Computed values

According to SevenNet-0 (machine-learned potential), Mn5Ta (space group P-62m) has a bulk modulus K of 250 GPa.